Computed values

formula & symmetry & theory & cell volume (15 atoms) [Å³] \\
\hline
lanthanum yttrium lutetium oxide La3Y2LuO9 & P3m1 & hybrid DFT (HSE06) & 221.5 \\